compound, symmetry, case, method, remark, result
barite-type BaSeO4, -, "(001)-oriented surface, O-terminated, with O and Ba beneath", DFT (r2SCAN), -, specific surface energy 0.40 J/m²
CrGa2Ac3O9, "P-3m1, No. 164", -, r2SCAN+U, -, net magnetic moment μ 0.00 Bohr magnetons per atom
TiClI3, "P63mc, No. 186", at 1.5 GPa, MACE-MPA-0+D3(BJ) (machine-learned potential), without LO-TO splitting, top zone-centre optical mode 449 cm-1
RuCoMgO6, "P-31c, No. 163", -, r2SCAN+U, -, shear modulus G 75.5 GPa; Young's modulus E 192 GPa; Poisson's ratio 0.27; density 5.10 g/cm³; hydrostatic bulk modulus 132 GPa; universal anisotropy 0.38
CdAuLaCa, "F-43m, No. 216", -, SCAN+rVV10, -, DOS within ~0.2 eV of EF 0.651 states/eV per atom; mean Fermi speed 4.786 10⁵ m/s
Pd3Cu2Zn, P-3m1, -, DFT (r2SCAN), -, cell volume per atom 13.4 Å³/atom
VCsF4, "P2/c, No. 13", -, r2SCAN+U, -, bulk elastic modulus 40 GPa
Ba2GeS4, "Pnma, No. 62", -, r2SCAN+rVV10, without LO-TO splitting, top zone-centre optical mode 430 cm-1
HfK2H6, "P-62m, No. 189", -, TM, -, electron effective mass 1.31 m0
ThTaC2, Pnma, (111) surface, DFT (r2SCAN), -, specific surface energy 2.10 J/m²
BaSi2O5, "Pnma, No. 62", O 1s photoelectron line, hybrid DFT (HSE06), -, binding energy relative to the valence band maximum 527.67 eV
CoFe4Zr, "R3m, No. 160", -, MACE-MPA-0 (machine-learned potential), -, S-wave velocity of the polycrystalline material 2.909 km s⁻¹; θD from the mean sound velocity 408.4 K
GaPt9Mg2, "P4/mmm, No. 123", -, DFT (r2SCAN), -, "plasma frequency 5.11 eV; r.m.s. Fermi speed 4.36 ×10⁵ m/s; λ × ρ0 9.02 ×10⁻¹⁶ Ω m²; ωp,min 4.47 eV; max. plasma freq. 5.41 eV; figure of merit ρλ along the optimal transport axis 8.03 ×10⁻¹⁶ Ω m²"
"Si(100)–Ir2Si interface, with interfacial N", -, -, DFT (r2SCAN), -, interfacial energy γ -0.13 J/m²
Sn2CaSe3, "Immm, No. 71", -, r2SCAN+rVV10, -, electron effective mass 0.19 m0
Sc3Zn3N, Fd-3m, -, DFT (r2SCAN), -, C11 235 GPa; C12 50.5 GPa; C44 79.5 GPa